Calculated properties

Q: What does BSE on r2SCAN give for cubic F6GaTl3 (No. 225)?
A: The linear dichroism of the F K edge is 0.00 Mb and the depth of the F K edge's first peak under the conduction band by the Bethe-Salpeter equation is 0.7 eV.